{"compound": "tetragonal Ta4Nb4W", "space_group": "I4/mmm, #139", "system": "spin-orbit: if heavy", "method": "the bands' velocities (r²SCAN, with PBEsol's spin-orbit correction)", "ħω_p (r2SCAN, incl. any SOC correction) [eV]": 6.21}